{"compound": "O3-CrKO2", "method": "HSE06 with independent particles, at long wavelengths", "long-wave birefringence by independent particles on HSE06's bands": 0.110, "long-wave refractive index by independent particles on HSE06's bands": 1.93}